Calculated properties

When CdPb3Te4 (space group #221) is calculated with GFN1-xTB (tight binding), the volume of the conventional unit cell (8 atoms) is 238.7 Å³. When yttrium titanium tantalate (space group #163) is calculated with PBE0, the volume of the conventional unit cell is 222.8 Å³ and the number of formula units Z is 2.